First-principles data

- orthorhombic PbCdUO6 (space group No. 51): r2SCAN magnetic moment 0.00 Bohr magnetons per atom
- monoclinic Na2TiCrSe4 (space group No. 10): PBEsol density of states within about 0.4 eV of the Fermi energy 0.434 states/eV per atom, DOS spin polarization near EF 66.35 %, maximum site-projected spin moment 2.908 μ_B
- alpha-FeO(OH), T = 600 K: r2SCAN+U κph 6.3 W/(m K), lattice contribution to thermal conductivity in the isotopically pure limit 6.3 W/(m K), lattice thermal conductivity at a grain size of 100 nm 4.8 W/(m K), phonon thermal diffusivity Dph 1.6 mm²/s, constant-volume volumetric heat capacity ρc_v 3.87 MJ/(m³ K)
- orthorhombic OsAl2 (space group No. 62): HSE06 density of states within about 0.4 eV of the Fermi energy 0.222 states/eV per atom
- orthorhombic K2CuBr2Cl2 (space group No. 65): HSE06 largest absolute integrated magnetization in any Cu atomic sphere 0.58 μ_B
- Na2CaCoF6 (space group P21/c): r2SCAN+U sodium electric field gradient (Vzz) -0.90 ×10²¹ V/m², EFG asymmetry (Na) 0.65, magnitude of e²qQ/h at the Na site 2.26 MHz, max. NQR freq. (Na) 1.21 MHz, calcium electric field gradient (Vzz) 1.25 ×10²¹ V/m², EFG asymmetry (Ca) 0.21
- tetragonal HgCdSi2P4 (space group No. 82): HSE06 magnetic moment 0.00 Bohr magnetons per atom
- monoclinic CuFeV4O12 (space group No. 5): r2SCAN+U ΔEf -2.08 eV/atom
- orthorhombic Eu2BiInO7 (space group No. 74): r2SCAN shifted to the HSE06 gap calculated absorption threshold measured from the band-gap energy 0.20 eV, direct absorption onset at α = 10 μm⁻¹ 2.74 eV, direct optical absorption coefficient α at λ = 589 nm 0.00 per μm, η_max of an ideal 0.5 μm thick solar cell (direct transitions only) 13.2 %
- cubic ordered Mn3Ge0.5Sn0.5 (space group No. 200): PBEsol mean atomic volume 12.1 Å^3/atom
- cubic NbNi2 (space group No. 227): RPA@r2SCAN ΔEf -0.15 eV/atom
- Ba2Ag(BO3)2 (space group C2/m): r2SCAN B0 68 GPa
- monoclinic Au3SnP7 (space group No. 11): r2SCAN with spin–orbit coupling (remark: The undoped crystal's own electrons and holes change the coefficient by 10 μV/K or more up to 10¹⁹ per cm³ at 300 K, up to 10²⁰ at 600 K and up to 10²⁰ at 900 K, and the second set's often at heavier doping and lower temperature too. Those values, of which some even have their sign reversed, hang on the gap, and on giving electrons and holes the same relaxation time. r2SCAN usually makes a gap too narrow. HSE06 gives these bands a gap of 0.47 eV) intrinsic conductivity normalised by the scattering time τ along the axis of highest σ at 300 K 0.26 ×10¹⁸ per Ω m s, intrinsic conductivity normalised by the scattering time τ along the axis of highest σ at 600 K 2.3 ×10¹⁸ per Ω m s, intrinsic conductivity normalised by the scattering time τ along the axis of highest σ at 900 K 5.8 ×10¹⁸ per Ω m s, undoped conductivity-to-relaxation-time ratio in the second most conductive principal direction at 300 K 0.26 ×10¹⁸ per Ω m s, undoped conductivity-to-relaxation-time ratio in the second most conductive principal direction at 600 K 2.2 ×10¹⁸ per Ω m s, undoped conductivity-to-relaxation-time ratio in the second most conductive principal direction at 900 K 5.2 ×10¹⁸ per Ω m s
- orthorhombic Nb3Pd(010) (space group No. 65), 4.4 Å slab: HSE06 calculated Eg 0.00 eV
- pyrope (Mg3Al2Si3O12): r2SCAN+U, scaled to measurement Mn²⁺ emission energy (r2SCAN+U) 2.13 eV
- monoclinic Cd2Si2AsP3 (space group No. 5), Li_Cd: HSE06 (−/0) charge transition level above the VBM 0.03 eV, (−/0) charge transition level below the CBM 1.88 eV